compound & space group & functional & remark & energy of dissociatively adsorbed H$_2$ with adjacent fragments, using the r²SCAN functional [eV] \\
\hline
tetragonal Mg$_2$Ag$_3$ (1 1 0) surface & I4/mmm & r2SCAN & on (110), next to Ag & 0.09 \\